Computed values

Mo$_{3}$W$_{2}$Nb$_{2}$ (C2/m, no. 12)
functional: r2SCAN
energy above the convex hull: 31 meV per atom
atomization energy per atom: 6.60 eV/atom
Fermi-level density of states: 0.46 per eV per atom
bare electronic specific heat coefficient γ: 7.63 mJ/(mol K²)
crystallographic density D$_{x}$: 12.25 g/cm3
DFT+SOC formation energy: -0.069 eV/atom

ZrHfSi$_{2}$ (P2$_{1}$/m, no. 11)
functional: r2SCAN
energy above the convex hull: 2 meV per atom
atomization energy per atom: 6.26 eV/atom
Fermi-level density of states: 0.21 per eV per atom
bare electronic specific heat coefficient γ: 1.96 mJ/(mol K²)
crystallographic density D$_{x}$: 7.82 g/cm3
DFT+SOC formation energy: -0.918 eV/atom

AlCoMnB$_{2}$ (Amm2, no. 38)
functional: r2SCAN
energy above the convex hull: 88 meV per atom
atomization energy per atom: 5.12 eV/atom
Fermi-level density of states: 0.46 per eV per atom
bare electronic specific heat coefficient γ: 5.40 mJ/(mol K²)
crystallographic density D$_{x}$: 5.87 g/cm3

Y$_{5}$SiBi$_{2}$ (Pnma, no. 62)
functional: r2SCAN+rVV10
energy above the convex hull: 0.0 meV per atom
atomization energy per atom: 4.84 eV/atom
Fermi-level density of states: 0.70 per eV per atom
bare electronic specific heat coefficient γ: 13.20 mJ/(mol K²)
crystallographic density D$_{x}$: 6.66 g/cm3
DFT+SOC formation energy: -0.870 eV/atom

Al$_{2}$Zr$_{3}$Sc$_{3}$ (Pmmm, no. 47)
functional: r2SCAN
energy above the convex hull: 37 meV per atom
atomization energy per atom: 4.81 eV/atom
Fermi-level density of states: 0.84 per eV per atom
bare electronic specific heat coefficient γ: 15.84 mJ/(mol K²)
crystallographic density D$_{x}$: 4.53 g/cm3

Y6AsTe3S2 (C2/m)
functional: r2SCAN+rVV10
energy above the convex hull: 31 meV per atom
atomization energy per atom: 5.45 eV/atom
Fermi-level density of states: 0.31 per eV per atom
bare electronic specific heat coefficient γ: 8.9 mJ/(mol K²)
crystallographic density D$_{x}$: 5.75 g/cm3
DFT+SOC formation energy: -1.882 eV/atom

InZn$_{2}$Pd$_{5}$Ca$_{2}$ (P4/mbm, no. 127)
functional: r2SCAN
energy above the convex hull: 3 meV per atom
atomization energy per atom: 3.69 eV/atom
Fermi-level density of states: 0.29 per eV per atom
bare electronic specific heat coefficient γ: 6.9 mJ/(mol K²)
crystallographic density D$_{x}$: 8.03 g/cm3

TiMnGa (P63/mmc)
functional: r2SCAN
energy above the convex hull: 0.0 meV per atom
atomization energy per atom: 4.01 eV/atom
Fermi-level density of states: 0.36 per eV per atom
bare electronic specific heat coefficient γ: 2.55 mJ/(mol K²)
crystallographic density D$_{x}$: 6.35 g/cm3

Zn$_{4}$PdHf (P6/mmm, no. 191)
functional: r2SCAN
energy above the convex hull: 27 meV per atom
atomization energy per atom: 3.07 eV/atom
Fermi-level density of states: 0.26 per eV per atom
bare electronic specific heat coefficient γ: 3.66 mJ/(mol K²)
crystallographic density D$_{x}$: 9.97 g/cm3
DFT+SOC formation energy: -0.341 eV/atom

CoSe (Pmmn, no. 59)
functional: r2SCAN+rVV10
energy above the convex hull: 101 meV per atom
atomization energy per atom: 4.05 eV/atom
Fermi-level density of states: 0.43 per eV per atom
bare electronic specific heat coefficient γ: 2.04 mJ/(mol K²)
crystallographic density D$_{x}$: 6.00 g/cm3
lab value: CoSe (NiAs type, P63/mmc): density 7.65 g/cm³; CoSe (P63/mmc): cohesive energy 721 kJ/mol, or 3.74 eV per atom (heats of formation)

Ga$_{5}$Mn$_{2}$Nb (I4/mmm, no. 139)
functional: r2SCAN
energy above the convex hull: 57 meV per atom
atomization energy per atom: 3.62 eV/atom
Fermi-level density of states: 0.41 per eV per atom
bare electronic specific heat coefficient γ: 7.76 mJ/(mol K²)
crystallographic density D$_{x}$: 7.79 g/cm3

Pd4PtBi2 (C2/m)
functional: r2SCAN
energy above the convex hull: 56 meV per atom
atomization energy per atom: 3.99 eV/atom
Fermi-level density of states: 0.39 per eV per atom
bare electronic specific heat coefficient γ: 6.44 mJ/(mol K²)
crystallographic density D$_{x}$: 13.06 g/cm3
DFT+SOC formation energy: -0.112 eV/atom